Computed values

[HSE06 hybrid DFT] YWSbO6 (P212121): net magnetic moment μ = 0.00 Bohr magnetons per atom
[r²SCAN+rVV10] Cs3Y2PuTe6 (C2/m): electron effective mass m* = 13.00 m_0
[r2SCAN meta-GGA] ordered Hf0.75Zr0.25Co (R-3m), neutral Co on the Hf site (site 2 of 2), 32-atom cell: mean outward relaxation of the nearest neighbours around the defect = 0.016 angstrom, max. displacement of host atoms = 0.109 angstrom
[r2SCAN meta-GGA] RhSb3 (Im-3): average Bader volume of Rh = 19.9 Å^3, average Bader volume of Sb = 26.7 Å^3
[r2SCAN meta-GGA] SrZnOTe (P63mc): rigidity modulus = 27.1 GPa, Young's modulus E = 69.2 GPa, Poisson's coefficient ν = 0.28, theoretical density = 5.25 g/cm^3, bulk modulus −V(∂P/∂V) = 50.6 GPa, universal anisotropy factor A_U = 0.14
[r2SCAN meta-GGA] Nb2CrB2 (P4/mbm): volume dependence of the magnetic moment, ∂ln m/∂ln V = 15.1, bulk modulus −V(∂P/∂V) = 266 GPa
[r2SCAN meta-GGA] Cr2Pd6Au (Fmmm): C11 = 205 GPa, C12 = 150 GPa, C13 = 134 GPa, C22 = 211 GPa, C23 = 143 GPa, C33 = 211 GPa
[r2SCAN meta-GGA] WNi6Ga (P4/mmm), (100) surface, ending in WNi2Ga over 4 Ni: electron work function = 4.80 eV
[r2SCAN meta-GGA] Ta2Nb6Mo (P-1): occupation n_5d per Ta atom = 3.9, barycentre of the filled part of the Ta 5d band referenced to the Fermi energy = -1.69 eV, occupation n_4d per Nb atom = 4.2, barycentre of the filled part of the Nb 4d band referenced to the Fermi energy = -1.73 eV, occupation n_4d per Mo atom = 5.2, barycentre of the filled part of the Mo 4d band referenced to the Fermi energy = -1.94 eV
[r2SCAN meta-GGA] BiRuO4 (Pc), at 600 K: lattice thermal conductivity along the a axis = 1.1 W m⁻¹ K⁻¹, phonon thermal conductivity along b = 1.4 W m⁻¹ K⁻¹, κ_L,c = 2.0 W m⁻¹ K⁻¹
[PET-OMat-S (machine-learned potential)] YRu2RhB2 (Cmmm): enthalpy of formation = -0.56 eV atom⁻¹
[r²SCAN shifted to the HSE06 gap] CsAgO2 (Cmcm): direct-transition absorption onset at α = 1 × 10⁴ cm⁻¹ = 3.19 eV, theoretical energy difference ΔE (absorption onset minus band gap) = 0.41 eV, direct-transition absorption onset at α = 10 × 10⁴ cm⁻¹ = 3.91 eV, coefficient of direct absorption for 589 nm light = 0.00 per μm, maximum theoretical PV efficiency for a 0.5-micrometer-thick absorber (direct absorption only) = 2.5 %